With r2SCAN+rVV10, we obtain for the Ca-Co compound Ca2Co (space group Pnma, no. 62) a largest spin moment within a sphere of 1.72 μB and a best other order less best altermagnet of -2.5 meV per magnetic atom.

With r2SCAN, we obtain for KLiPtF6 (potassium lithium platinum fluoride) (space group P312, no. 149) a lowest optical phonon at the zone centre (negative if imaginary) of 89.36 cm⁻¹, a mean electronic relative permittivity of 2.143, a long-wavelength refractive index (mean over directions) of 1.464 and a birefringence (extraordinary less ordinary index) of -0.057.

Calculations on EuGd2BeO5 (space group P21/c) with r2SCAN yield an elastic constant (C11) of 313 GPa, an elastic constant (C12) of 122 GPa, an elastic constant (C13) of 110 GPa, an elastic constant (C22) of 227 GPa, an elastic constant (C23) of 74.0 GPa and an elastic constant (C33) of 244 GPa.

Calculations on electron transport in CaPdF4 (calcium palladium fluoride) (space group I4/mcm, no. 140) with r2SCAN + spin-orbit coupling (remark: The undoped crystal's own electrons and holes change the coefficient by 10 μV/K or more up to 10¹⁸ per cm³ at 900 K, and the second set's often at heavier doping and lower temperature too. Those values hang on the gap, and on giving electrons and holes the same relaxation time. r2SCAN usually makes a gap too narrow. HSE06 gives these bands a gap of 3.42 eV) yield a Seebeck coefficient at 300 K (doping 1e+18 per cm³) of -668 μV/K, a Seebeck coefficient at 300 K (doping 1e+19 per cm³) of -470 μV/K, a Seebeck coefficient at 300 K (doping 1e+20 per cm³) of -276 μV/K and a Seebeck coefficient at 300 K (doping 1e+21 per cm³) of -112 μV/K.

With r2SCAN, we obtain for ruthenium-99 Mössbauer spectra of Hf-Ta-Ru compound HfTaRu2 (space group P4/mmm, no. 123) an isomer shift against Ru metal (Ru) of -0.06 mm/s, a quadrupole coupling (Ru) of 0.06 mm/s, a field gradient Vzz (Ru) of 0.75 ×10²¹ V/m² and a field gradient's asymmetry (Ru) of 0.00.

Calculations on p-type carriers in Ca2TiO4 (calcium titanium oxide) (space group Fddd, no. 70) with HSE06 + spin-orbit coupling yield a highest power factor over relaxation time (300 K) of 17 ×10¹⁰ W/(m K² s), a highest power factor over relaxation time (600 K) of 22 ×10¹⁰ W/(m K² s) and a highest power factor over relaxation time (900 K) of 24 ×10¹⁰ W/(m K² s).

Calculations on Sr2CaAu (space group Cmcm) with r2SCAN yield a field gradient Vzz (Sr) of 1.63 ×10²¹ V/m², a field gradient's asymmetry (Sr) of 0.44, a quadrupole coupling size (Sr) of 12.0 MHz, a highest NQR line (Sr) of 1.97 MHz, a field gradient Vzz (Ca) of 1.97 ×10²¹ V/m² and a field gradient's asymmetry (Ca) of 0.44.

With r2SCAN, we obtain for Nb3S2 (niobium sulfide) (space group I4/mmm, no. 139) a plasma energy of 4.2 eV, a root mean square Fermi speed of 0.55 ×10⁶ m/s, a states of both spins at Fermi level of 0.40 per eV per atom, an electron phonon coupling lambda of 0.51, a transport electron phonon coupling of 0.60 and a phonon energy below which half of the transport coupling lies of 20 meV.

Calculations on the Zr-Ag-Cu compound ZrAgCu (space group P-6m2, no. 187) with MACE-MPA-0 (machine-learned potential) yield a volume of 17.4 Å³ per atom.

With r2SCAN+rVV10, we obtain for Cu2TeBr6 (space group R-3, no. 148) a nearest neighbours (Cu–Br) of 2.34 Å and a nearest neighbours (Te–Br) of 2.76 Å.

Calculations on ordered InTe0.5Se0.5 (space group I4_1/amd, no. 141) with r2SCAN+rVV10 yield a colour CIELAB (L*) of 63, a colour CIELAB (a*) of -6, a colour CIELAB (b*) of -22 and a colour CIELAB (C*) of 23.

With r2SCAN+U shifted to the HSE06 gap, we obtain for Li4CrRhO6 (space group P1) a calculated onset above band gap of 0.08 eV, an onset of direct absorption at 10 per μm of 1.97 eV, a direct absorption at 589 nm of 26 per μm and an efficiency of an ideal solar cell 0.5 μm thick by direct absorption of 24.2 %.